Computed values

When the Ba-Ru-Sn compound BaRu4Sn6 (I-42m) is calculated with r2SCAN, the magnitude of e²qQ/h at the Ru site is 52.2 MHz and the highest NQR transition frequency for Ru is 14.8 MHz.
When NiCuSbSe3 (P2_12_12_1) is calculated with r2SCAN, the magnitude of e²qQ/h at the Ni site is 33.2 MHz, the highest NQR transition frequency for Ni is 16.7 MHz, the V_zz at the Sb nucleus is -17.5 ×10²¹ V/m², the Sb quadrupolar asymmetry parameter η_Q is 0.52, the magnitude of e²qQ/h at the Sb site is 229 MHz and the highest NQR transition frequency for Sb is 65.7 MHz.
We ran r2SCAN on the Zr-Ti-Ga compound ZrTi2Ga4 (I4/mmm) and found that its magnitude of e²qQ/h at the Ti site is 22.7 MHz, its highest NQR transition frequency for Ti is 4.87 MHz, its V_zz at the Ga nucleus is -6.09 ×10²¹ V/m², its Ga quadrupolar asymmetry parameter η_Q is 0.61, its magnitude of e²qQ/h at the Ga site is 25.2 MHz and its highest NQR transition frequency for Ga is 13.3 MHz.
When ScMn4Ge6 (I-42m) is calculated with r2SCAN, the magnitude of e²qQ/h at the Mn site is 39.4 MHz and the highest NQR transition frequency for Mn is 11.3 MHz.
We ran r2SCAN on spinel MgYb2S4 and found that its magnitude of e²qQ/h at the S site is 2.07 MHz and its highest NQR transition frequency for S is 1.04 MHz.